{"compound": "YZr3N4", "space_group": "Pm-3m", "method": "PBEsol", "line resistivity at 8 nm linewidth and 300 K (square cross-section) [μΩ·cm]": 20.8}